First-principles data

When electrons in SbAsSe3 (P21/m) is calculated with r2SCAN + spin-orbit coupling (remark: The undoped crystal's own electrons and holes change the coefficient by 10 μV/K or more up to 10¹⁹ per cm³ at 600 K and up to 10²⁰ at 900 K, and the second set's often at heavier doping and lower temperature too. Those values hang on the gap, and on giving electrons and holes the same relaxation time. r2SCAN usually makes a gap too narrow. HSE06 gives these bands a gap of 0.54 eV), the (S²σ/τ)_max at T = 300 K subject to abs(S) ≥ 100 μV/K is 9.6 ×10¹⁰ W/(m K² s). We ran SG4 on Na₂SnCl₅F (Cm) and found that its average high-frequency dielectric constant is 2.839 and its direction-averaged n(0) is 1.685. When TaW₃ (P4/mmm) is calculated with PBEsol + spin-orbit coupling, the a-axis plasma energy is 6.5 eV and the Drude plasma energy ħω_p in the c direction is 6.8 eV. When HfMnAu₄ (C2/m) is calculated with DFT (r2SCAN), the minimum first-shell distance around Mn is 2.823 Å and the largest Mn–ligand distance in the first coordination shell is 2.943 Å. When CaScMgPt₂ (I4̄m2) is calculated with DFT (r2SCAN), the bare intraband plasma frequency ħω_p is 3.98 eV, the minimum principal-axis bare plasma energy ħω_p,min is 3.46 eV, the lowest plasmon energy is 10.33 eV, the opaque-surface solar absorptance α_sol is 47 %, the visible light transmittance of a 10 nm film is 37 % and the spectral extent of optical hyperbolicity is 0.00 eV. When K₂NaAs (P6₃/mmc) is calculated with r2SCAN+rVV10, the calculated E_gap is 0.6 eV. When Br on the Se site in BaB₂Se₄ (Cccm) (Wyckoff position 8l (0.25, 0.89, 0)) is calculated with r2SCAN+rVV10 with HSE06 band edges, the zero-phonon energy for hole capture at a centre of charge 0 is 1.99 eV, the structural relaxation energy after a defect of charge 0 captures a hole is 0.33 eV, the ⟨ħω⟩ (h⁺ capture, initial q = 0) is 49 meV, the lower limit of the Huang-Rhys parameter for hole capture at q = 0 is 6.8, the classical energy barrier for hole capture by multiphonon emission at charge 0 is 2.05 eV and the vertical emission energy for radiative hole capture by the 0 state is 1.66 eV. We ran DFT (r2SCAN) on TlH2PO3 (Pna21) and found that its ε_inf is 3.00, its ionic contribution to the dielectric constant is 5.23, its n is 1.73, its birefringence magnitude is 0.022, its normal-incidence reflectance below the band gap is 0.072 and its αel is 9.65 Å³ per formula unit. When a (110)-oriented Sr₂MgRhO₆ surface (I4/m) (outermost layer Sr₂O₂, subsurface O, from the bulk band edges) is calculated with DFT (r2SCAN), the surface ionization potential is 4.5 eV. When P4̄m2 Ga₂AsP(100) [zincblende (110)] with a Fm3̄m TaN(100) overlayer is calculated with r2SCAN+rVV10, the minimum distance across the interface d_min is 2.50 Å and the interfacial dipole shift is -1.92 eV. When RbCeIn₂Cl₆ (R3) is calculated with r2SCAN+U, the volume is 36 Å^3/atom. When V₂CSb (R3̄m) is calculated with DFT (r2SCAN), the V 3d partial density of states at the Fermi level per eV per V atom is 0.56, the C 2p partial density of states at the Fermi level per eV per C atom is 0.055, the Sb 5s partial density of states at the Fermi level per eV per Sb atom is 0.013 and the Sb 5p partial density of states at the Fermi level per eV per Sb atom is 0.22.